Simulation summary

According to r2SCAN, trigonal ScZr3Sn2C2 (P3m1) has a CIE L* of 77, a CIELAB a* of -2, a colour coordinate b* of 2 and a C*ab of 3.

At the r2SCAN level, tetragonal Sc4Rh5In (P4/mmm) shows a CIE L* of 72, a CIELAB a* of 5, a colour coordinate b* of 14 and a C*ab of 15.

According to r2SCAN, tetragonal LaRh2AsP (P4/nmm) has a CIE L* of 73, a CIELAB a* of 1, a colour coordinate b* of 5 and a C*ab of 5.

At the r2SCAN level, rhombohedral Y3Ni8Zn (R3m) shows a CIE L* of 80, a CIELAB a* of 1, a colour coordinate b* of 6 and a C*ab of 6.